First-principles data

Within PBEsol+DMFT, TaRuPt<sub>4</sub> (space group F-43m) (cell parameters taken from TaRuNi<sub>4</sub>) is found to have an electronic specific heat coefficient C<sub>el</sub>/T of 15.768 mJ/(mol K²).
Within PBEsol+DMFT, PtPdRb$_{2}$O$_{4}$ (space group Amm2, No. 38) (-2.4% biaxial strain parallel to (100)) is found to have an electronic specific heat coefficient C<sub>el</sub>/T of 29.312 mJ/(mol K²).